* rhombohedral CsLiTa<sub>2</sub>O<sub>6</sub> (R3m, No. 160): PBE unit cell volume (hexagonal axes, 30 atoms) 414.0 Å³, volume per atom 13.80 Å³